[r²SCAN+rVV10] K3AmAs2S8 [C2/c]: energy above the hull (EAH) = 10 meV atom⁻¹, cohesive energy = 3.58 eV per atom, density = 3.36 g/cm³, DFT+SOC formation energy = -1.005 eV per atom